{"compound": "Fe5Co24", "space_group": "I-43m", "method": "r²SCAN+DMFT at 600 K with a fixed double counting", "proportion of states on the magnetic ions at the poorer edge of the DMFT band gap, defined as 0 if the gap is absent or set by a broad band [%]": 0.00, "mean long-time local moment on iron in dynamical mean-field theory [Bohr magnetons]": 2.29}